First-principles data

- Nb2RhIr5 in Pbam: r2SCAN hull distance 6 meV atom⁻¹, energy of cohesion 7.40 eV atom⁻¹, DOS at E_F 0.33 per eV per atom, γ_bare 6.16 mJ/(mol K²), calculated density 17.58 g/cm^3, formation energy with SOC -0.658 eV atom⁻¹